Values from experiment

| compound | Sommerfeld coefficient [mJ/(mol K²)], measured |
|---|---|
| Nb0.6Mo0.4 (Im-3m, bcc) | 2.87 |